{"formula": "Na2PdTiO4", "sg": "I4/mmm, no. 139", "xc": "r2SCAN+U", "unit cell volume (Z = 2) [Å³]": 190.9}
{"formula": "La3MgN", "sg": "Pm-3m, no. 221", "xc": "DFT (PBEsol)", "unit cell volume (5 atoms) [Å³]": 132.7}
{"formula": "Zr5CN4", "sg": "I4/mmm, no. 139", "xc": "DFT (PBE)", "unit cell volume [Å³]": 246.5, "number of formula units Z": 2}
{"formula": "CdZnSe2", "sg": "P3m1, no. 156", "xc": "PET-OMAD-S (machine-learned potential)", "unit cell volume [Å³]": 100.7, "number of formula units Z": 1}
{"formula": "RhPtBi3Sb", "sg": "C2/m", "xc": "r2SCAN meta-GGA", "unit cell volume [Å³]": 607.9, "number of atoms in the cell": 24}
{"formula": "In4Al3N2P5", "sg": "R3m, no. 160", "xc": "PET-OMat-S (machine-learned potential)", "unit cell volume (hexagonal axes) [Å³]": 873.3, "number of formula units Z": 3}
{"formula": "TcO2·2H2O", "sg": "C2/c", "xc": "r2SCAN meta-GGA", "unit cell volume (Z = 4) [Å³]": 279.7, "volume per atom [Å³]": 7.770}
{"formula": "MnRh3O8", "sg": "R-3m", "xc": "rev-vdW-DF2", "unit cell volume (hexagonal axes) [Å³]": 410.0, "number of formula units Z": 3, "volume per atom [Å³]": 11.39}
{"formula": "ordered In4BiAs0.5P1.5", "sg": "Pm, no. 6", "xc": "GFN1-xTB (tight binding)", "unit cell volume [Å³]": 353.5, "number of atoms in the cell": 14}
{"formula": "SrS·2H2O", "sg": "P4mm, no. 99", "xc": "r2SCAN+rVV10", "unit cell volume [Å³]": 89.36, "number of formula units Z": 1}
{"formula": "LaCuOTe (lanthanum copper oxytelluride)", "sg": "P4/nmm, no. 129", "xc": "RPBE", "unit cell volume (8 atoms) [Å³]": 171.5, "volume per atom [Å³]": 21.44}
{"formula": "CdZnO2", "sg": "C2/m", "xc": "r2SCAN meta-GGA", "unit cell volume (8 atoms) [Å³]": 91.35}